[PBEsol+DMFT] Pd2AgAs (space group Fm-3m, #225): largest lasting moment of a d shell in the paramagnet = 0.016 μB, largest instantaneous moment of a d shell = 0.703 μB, mass enhancement of the quasiparticles = 1.030
[r2SCAN+rVV10] melt-quenched amorphous Se-Ge-In (23 at.% Ge and 12 at.% In, balance Se) (remark: a learned potential made the glass): density = 4.55 g/cm³
[r2SCAN] Rb2KPbF8 (space group P2/m): field gradient Vzz (Rb) = -5.58 ×10²¹ V/m², field gradient's asymmetry (Rb) = 0.05, quadrupole coupling size (Rb) = 18.0 MHz, highest NQR line (Rb) = 9.00 MHz, field gradient Vzz (K) = 3.08 ×10²¹ V/m², field gradient's asymmetry (K) = 0.96
[r2SCAN] NbRuPt2 (space group P4/mmm, #123): colour CIELAB (L*) = 84, colour CIELAB (a*) = 0.00, colour CIELAB (b*) = 1, colour CIELAB (C*) = 1
[r2SCAN] Ta5Ga3 (space group I4/mcm, #140) (remark: without LO-TO splitting): highest zone-center phonon frequency = 297 cm-1
[r2SCAN] Sr4CaMg (space group P4/mmm, #123): quadrupole coupling size (Mg) = 0.884 MHz, highest NQR line (Mg) = 0.265 MHz
[r2SCAN shifted to the HSE06 gap] Ba2Ti3Ir4O18 (space group P21/c, #14): refractive index at long wavelengths = 3.20, electronic permittivity = 10.2, refractive index at 589 nm = 3.87, birefringence at long wavelengths = 1.079, birefringence at 589 nm = 3.294, onset of direct absorption at 1 per μm = 1.52 eV
[r2SCAN] Y3Ir6P5 (space group Pmmn, #59): nearest neighbours (Ir–P) = 2.29 Å, nearest neighbours (Y–P) = 2.93 Å
[r2SCAN] LuPb2 (space group I4/mmm) (remark: elastically unstable): elastic constant (C11) = 39.0 GPa, elastic constant (C12) = 76.4 GPa, elastic constant (C13) = 48.0 GPa, elastic constant (C33) = 60.1 GPa, elastic constant (C44) = 26.5 GPa, elastic constant (C66) = 9.1 GPa
[r2SCAN+rVV10] Sr5NiBi2 (space group Pbam, #55): bulk modulus = 30 GPa
[r2SCAN] HfPd12Sn3 (space group P4/mmm, #123): reflectance (450 nm) = 61 %, reflectance (550 nm) = 64 %, reflectance (633 nm) = 65 %, reflectance (650 nm) = 65 %
[r2SCAN+rVV10] Fe(110)/TiSi-terminated Mn5Si3-structured Ti5Si3(0001) stack (remark: this method failed its lab check): work of separation = 3.85 J/m², work of adhesion (at most twice the metal's surface energy) = 3.85 J/m², contact angle = 69 degrees
[r2SCAN] Rb5Au2Te (space group I4/mcm): states at Fermi level with spin-orbit coupling = 0.61 per eV per atom
[r2SCAN] Li4BaAg2 (space group P42/mnm): electrons per atom (filled shells, Ba 5p) = 6.0, band centre from the Fermi level (filled shells, Ba 5p) = -14.17 eV, electrons per atom (filled shells, Ag 4d) = 9.9, band centre from the Fermi level (filled shells, Ag 4d) = -4.91 eV
[r2SCAN+rVV10 with HSE06 band edges] BaAl2Te4 (space group P4/nbm, #125), Te on the Al site (Te_Al), site 2d at 0.75 0.25 0.5, in the growth that favours it most: formation energy with Fermi level in mid gap = 1.66 eV
[r2SCAN] RhTe2 on Si(001): interface energy = 0.62 J/m²
[r2SCAN] Ti2CrPd (space group P4/mmm, #123): shear modulus = 63 GPa, Young's modulus = 165 GPa
[r2SCAN+U] CoAlO3 (space group R3c, #161), no spin: formation energy = -2.3 eV/atom
[r2SCAN+U+rVV10] MnF3·3H2O (space group P21/c, #14): mean Bader basin volume (Mn) = 7.6 Å³, mean Bader basin volume (O) = 17.7 Å³, mean Bader basin volume (H) = 1.6 Å³, mean Bader basin volume (F) = 15.6 Å³
[r2SCAN shifted to the HSE06 gap+SOC] Zr2At3Cl3 (space group Amm2): refractive index at 589 nm (along a) = 0.51, refractive index at 589 nm (along b) = 2.48, refractive index at 589 nm (along c) = 2.38
[r2SCAN+rVV10] KNa2CdBiO (space group Cmcm), (001) surface: work function = 2.8 eV
[r2SCAN] Zr8ON2 (space group C2/m, #12), (001) surface plane, outermost layer a half-occupied layer of O, subsurface Zr4N: work function = 3.8 eV
[r2SCAN with HSE06 band edges] β-Li3TaO4, O-site Cl (Cl_O), site 8f at 0.06 0.14 0.62 (remark: further charges may be stable): zero phonon line (hole capture at charge 0) = 4.49 eV, relaxation energy (hole capture at charge 0) = 1.36 eV, mean phonon energy (hole capture at charge 0) = 67 meV, lower bound on the Huang Rhys factor (hole capture at charge 0) = 20.2, classical barrier to nonradiative capture (hole capture at charge 0) = 1.80 eV, emission peak if radiative (hole capture at charge 0) = 3.13 eV
[LDA] SrGe2Se3 (space group P-3m1, #164) (remark: without LO-TO splitting): highest zone-center phonon frequency = 196 cm-1